Calculated properties

Calculations on Sn3IrRh2Y3 (P-62m) with r2SCAN yield an interband imaginary permittivity ε″ at 0.5 eV of 35, an interband imaginary permittivity ε″ at 0.75 eV of 19, an interband imaginary permittivity ε″ at 1 eV of 21, an interband imaginary permittivity ε″ at 1.25 eV of 18, an interband imaginary permittivity ε″ at 1.5 eV of 22 and an interband imaginary permittivity ε″ at 2 eV of 17.
With r2SCAN, we obtain for FeMnVSi (F-43m) an interband imaginary permittivity ε″ at 0.5 eV of 0.23, an interband imaginary permittivity ε″ at 0.75 eV of 0.64, an interband imaginary permittivity ε″ at 1 eV of 2.5, an interband imaginary permittivity ε″ at 1.25 eV of 9.1, an interband imaginary permittivity ε″ at 1.5 eV of 18 and an interband imaginary permittivity ε″ at 2 eV of 46.
Calculations on AgTi2N (Cmcm) with r2SCAN yield an interband imaginary permittivity ε″ at 0.5 eV of 67, an interband imaginary permittivity ε″ at 0.75 eV of 47, an interband imaginary permittivity ε″ at 1 eV of 38, an interband imaginary permittivity ε″ at 1.25 eV of 33, an interband imaginary permittivity ε″ at 1.5 eV of 29 and an interband imaginary permittivity ε″ at 2 eV of 18.
Calculations on InCuPdRh (F-43m) with r2SCAN yield an interband imaginary permittivity ε″ at 3 eV of 10 and an interband imaginary permittivity ε″ at 5 eV of 6.9.
Calculations on AuPd12Mg3 (P4/mmm) with r2SCAN yield an interband imaginary permittivity ε″ at 3 eV of 10 and an interband imaginary permittivity ε″ at 5 eV of 4.7.
With r2SCAN, we obtain for dhcp Gd (P63/mmc) an interband imaginary permittivity ε″ at 3 eV of 11 and an interband imaginary permittivity ε″ at 5 eV of 4.0.
With r2SCAN, we obtain for SnIn2 (R-3m) an interband imaginary permittivity ε″ at 0.5 eV of 56, an interband imaginary permittivity ε″ at 0.75 eV of 70, an interband imaginary permittivity ε″ at 1 eV of 91, an interband imaginary permittivity ε″ at 1.25 eV of 49, an interband imaginary permittivity ε″ at 1.5 eV of 43 and an interband imaginary permittivity ε″ at 2 eV of 26.
With r2SCAN, we obtain for Ga8Ir3Er3 (Immm) an interband imaginary permittivity ε″ at 0.5 eV of 58, an interband imaginary permittivity ε″ at 0.75 eV of 33, an interband imaginary permittivity ε″ at 1 eV of 34, an interband imaginary permittivity ε″ at 1.25 eV of 26, an interband imaginary permittivity ε″ at 1.5 eV of 19 and an interband imaginary permittivity ε″ at 2 eV of 20.